Simulation summary

We ran r2SCAN on CuGaAlO$_{4}$ (copper gallium aluminum oxide) [P4$_{1}$22] (temperature: 600 K) and found that its heat-carrier mean free path (median) is 48 nm, its median group velocity v$_{g}$ of the heat carriers is 4.3 km s⁻¹ and its median heat-carrier lifetime is 9.4 ps.
We ran r2SCAN on Mg2ScPaN4 [P2/m] and found that its energy above the ground-state hull is 56 meV atom⁻¹, its atomisation energy per atom is 5.68 eV/atom, its crystal density is 6.41 g/cm³ and its formation energy per atom including spin-orbit coupling is -1.571 eV/atom.
We ran r²SCAN+rVV10 on C12H11NO3S2 [P-1] and found that its effective hole mass along a direction tilted 5° from the normal to the b–c plane is 2.5 m₀, its effective mass of holes at 3° to the c-axis is 5.4 m₀ and its effective mass of holes at 20° to the ac-plane normal is 9.0 m₀.
When Mg$_{3}$Ta$_{2}$O$_{8}$ (magnesium tantalum oxide) [Cmce] is calculated with HSE06, the calculated band-gap energy is 6.3 eV.
We ran r²SCAN+rVV10 on RbTlGeSe$_{3}$ [C2/m] and found that its electric field gradient V$_{zz}$ at Ge is 5.86 ×10²¹ V/m², its (V$_{xx}$ − V$_{yy}$)/V$_{zz}$ at the Ge site is 0.96, its magnitude of the Ge quadrupole coupling constant is 27.8 MHz and its highest pure quadrupole resonance frequency of germanium is 4.27 MHz.
We ran r2SCAN on Zr2TaC3 [Pnma] and found that its Re(ε) at 633 nm is 6.9 and its ε$_{2}$ at 633 nm is 6.4.
We ran r²SCAN+U on ZnNiAu$_{2}$O$_{6}$ (zinc nickel gold oxide) [C2/c] and found that its plasma frequency is 1.34 eV, its square root of the mean-square Fermi velocity is 1.39 ×10⁵ m/s, its electrical resistivity times electron MFP is 42.4 ×10⁻¹⁶ Ω m², its min. plasma freq. is 1.09 eV, its largest principal plasma frequency is 1.60 eV and its ρ × λ (best axis) is 31.2 ×10⁻¹⁶ Ω m².
We ran HISS on the (100) surface of Mn3Fe4 [C2/m] (8.0 Å film) (remark: doubtful) and found that its electron work function is 4.0 eV.